DFT results

crystal; space group; functional; remark; result
AgTe5; Cmcm, no. 63; r2SCAN+D4; -; total spin moment 0.00 μB/formula unit
Y2Mn5Co12; R-3m, no. 166; r²SCAN; -; magnetic moment 36.09 μB per formula unit
Ga3AlSb4; P-43m; r2SCAN+rVV10; -; magnetic moment per formula unit 0.00 μB
Ti4Nb5Cu; R-3m, no. 166; r²SCAN; -; net moment per formula unit 0.00 μB
Ta9O21(PO4); I-4; r²SCAN; -; net magnetic moment 0.00 μB/formula unit
Eu2Fe4AsP3; Amm2, no. 38; PBEsol; another spin order may be lower; net moment 13.66 μB/formula unit
AlV3N4; P63/mmc; r²SCAN; -; total spin moment 0.00 μB/formula unit
NaHSe; R3m; PBE; -; total spin moment 0.00 μB per formula unit
Sc2InN3; P-3m1, no. 164; r²SCAN; -; total magnetic moment per formula unit 0.00 μB
dilithium metasilicate; C2/m, no. 12; r²SCAN; -; net moment m per formula unit 0.00 Bohr magnetons
Ti8ON3; C2/m, no. 12; r²SCAN; -; net magnetic moment 0.00 μB per formula unit
La2CrN3; C2/c, no. 15; r²SCAN; -; total spin moment 0.00 μB/formula unit
Pt3Ge5; P6_3/mmc, no. 194; r²SCAN; -; total spin moment 0.00 μB/formula unit
Ca2Al2Sn2O9; Pbcn; r²SCAN; -; magnetic moment per formula unit 0.00 μB
Cs2HfSe3; Cmcm, no. 63; r2SCAN+rVV10; -; magnetic moment 0.00 μB/formula unit
Ba2In; Pnma, no. 62; r2SCAN+rVV10; the magnetic order is undecided; magnetic moment 0.32 μB per formula unit
BaSnGe3; I4mm, no. 107; r²SCAN; -; net magnetic moment 0.00 μB per formula unit
Ca7GaIr16O48; Cm, no. 8; r²SCAN; -; net moment 1.00 μB/formula unit
Cd2Al3CrS8; R-3m, no. 166; PBE; another spin order may be lower; net moment per formula unit 3.00 μB
Cs2ThI6; P-3m1, no. 164; r2SCAN+rVV10; -; total magnetic moment per formula unit 0.00 μB
CsMnCrF6; Imma, no. 74; r2SCAN+U; -; net moment m per formula unit 0.00 Bohr magnetons
NiAs-type nickel monotelluride; -; PBEsol; -; magnetic moment 0.00 μB/formula unit
Ni2SiP; Pmn2_1, no. 31; PBEsol; -; net magnetic moment 0.00 μB per formula unit
MgAlSiN3; P2_1, no. 4; HSE06+D3; -; net magnetic moment 0.00 μB per formula unit
Cd(OH)2; P-3m1; r²SCAN; -; total magnetic moment 0.00 μB/formula unit
WMoB; Fmmm, no. 69; r²SCAN; -; total magnetic moment 0.00 μB/formula unit
K3LiIrO4; C2/c, no. 15; r²SCAN; -; magnetic moment 0.00 μB/formula unit
U2TaC3; P6_3/mmc, no. 194; r²SCAN; -; total spin moment 0.00 μB per formula unit
Mg3Fe3O8; R-3m; r²SCAN; -; magnetic moment 6.00 μB/formula unit
Ta2NbMoAs4; Pmm2, no. 25; rev-vdW-DF2; -; total magnetic moment per formula unit 0.00 μB
AcCuPb; P6_3/mmc, no. 194; r²SCAN; -; net magnetic moment 0.00 μB/formula unit
VRuPdAu; Pmmm, no. 47; WC; doubtful; total spin moment 0.41 μB/formula unit